DFT results

| Formula | Space group | Method | Result |
|---|---|---|---|
| C15H12Br2O3 | P-1 | r2SCAN+rVV10 | average volume of carbon atoms by Bader partitioning 9.7 Å^3; average volume of hydrogen atoms by Bader partitioning 6.0 Å^3; average volume of oxygen atoms by Bader partitioning 14.8 Å^3; average volume of bromine atoms by Bader partitioning 36.9 Å^3 |
| NaBaCoF6 | P21/c | r2SCAN+U | average volume of sodium atoms by Bader partitioning 8.5 Å^3; average volume of barium atoms by Bader partitioning 24.2 Å^3; average volume of cobalt atoms by Bader partitioning 7.2 Å^3; average volume of fluorine atoms by Bader partitioning 15.6 Å^3 |
| YRh2Al9 | I41/amd | r2SCAN | average volume of yttrium atoms by Bader partitioning 17.1 Å^3; average volume of rhodium atoms by Bader partitioning 34.1 Å^3; average volume of aluminum atoms by Bader partitioning 12.2 Å^3 |
| BaNbF7 | Pa-3 | r2SCAN | average volume of barium atoms by Bader partitioning 22.8 Å^3; average volume of niobium atoms by Bader partitioning 8.4 Å^3; average volume of fluorine atoms by Bader partitioning 12.9 Å^3 |